Calculated properties

We ran DFT-r2SCAN on the (101) facet of tetragonal Ti2Fe2RhIrAl2 (P-4m2) (outermost layer 2 Fe, subsurface 2 Al, from the bulk band edges) and found that its surface EA is 3.62 eV.
When the (100) facet of monoclinic NdP5 (P21/m) (outermost layer Nd, subsurface 3 P, from the bulk band edges) is calculated with DFT-r2SCAN (remark: 4f levels left out), the surface EA is 3.72 eV.